BaCdF8Sn2 (P2/m, no. 10)
functional: r²SCAN+rVV10
monolayer ionization energy: 6.61 eV
electron affinity of an isolated layer: 1.67 eV
layer height h from lowest to highest nucleus: 5.50 Å
bulk layer spacing d: 6.12 Å
shortest distance between atoms in adjacent layers: 2.77 Å